Computed values

crystal  symmetry  case  functional  remark  result
Co3(AsO4)2  R-3m, No. 166  -  r2SCAN+U  -  site magnetic moment (max.) 2.63 Bohr magnetons; μ0M 0.00 T; magnetic energy difference ΔE = E_other − EFM (lowest-energy other order) -8 meV per magnetic atom
Zr2TiNiPd3As4  Pm, No. 6  -  r²SCAN  -  worst-axis ρ0λ 137 ×10⁻¹⁶ Ω m²
Sc6CrIr5  Immm  at 6 GPa  PBEsol+DMFT  -  largest persistent d-electron local moment in the paramagnet 3.620 Bohr magnetons; largest instantaneous d-shell moment m_inst 3.814 Bohr magnetons
P4/nmm LiOH(001) on top of P-3m1 CaMg2Bi2(0001)  -  -  r2SCAN+rVV10  -  work of separation 0.479 J m⁻²; shortest film–substrate distance 2.04 Å; interface dipole (ID) -2.98 eV
pyrochlore Nd2Tc2O7  -  -  r2SCAN shifted to the HSE06 gap  -  photon energy hν at the 10 per micron onset of direct absorption 3.27 eV; direct absorption coefficient at 589 nm 0.00 per μm; limiting efficiency of a 0.5-micrometre-thick solar cell based on the direct absorption spectrum 3.8 %
rubidium thallium gallium bromide RbTlGa2Br8  R-3, No. 148  -  r2SCAN+rVV10 shifted to the HSE06 gap  -  ordinary refractive index at 589 nm 1.91; RI at 589 nm (along c) 1.89
Ag-Ga-Bi compound Ag2Ga2Bi  I4/mmm, No. 139  -  r²SCAN  -  imaginary dielectric function ε2 (interband only) at 0.5 eV 51; imaginary dielectric function ε2 (interband only) at 0.75 eV 41; imaginary dielectric function ε2 (interband only) at 1 eV 37; imaginary dielectric function ε2 (interband only) at 1.25 eV 41; imaginary dielectric function ε2 (interband only) at 1.5 eV 36; imaginary dielectric function ε2 (interband only) at 2 eV 24
Mg-Pd-Sn compound MgPdSn4  I4/mcm, No. 140  -  r²SCAN  metallic, and in good metals electrons carry most of the heat  K/G 4.38; longitudinal sound velocity vL 3.20 km/s; transverse speed of sound 1.34 km/s; Debye-averaged speed of sound 1.51 km/s; Debye temperature TD 157 K; glass limit of κ_lat 0.40 W/m·K
NdBe2BN3H  Ama2, No. 40  -  r²SCAN  -  enthalpy of formation -1.13 eV per atom
luzonite-type InGa3As4  -  vanadium atom occupying a Ga lattice site, in the growth regime where the defect forms most readily  r2SCAN+rVV10 with HSE06 band edges  -  defect formation energy at mid-gap 1.32 eV
strontium aluminum titanium oxide SrAl2TiO6  C2/c, No. 15  -  r2SCAN+SOC  -  r2SCAN band gap with spin-orbit coupling 4.48 eV
Ti2MnIr2AuAl2  P-4m2  -  r²SCAN  -  free-carrier plasma energy without interband screening 3.34 eV; lowest bulk plasmon energy 18.91 eV; αs (opaque sample) 49 %; visible light transmittance of a 10 nm film 17 %; spectral extent of optical hyperbolicity 0.00 eV; average interband ε₂ between 800 and 2500 nm 24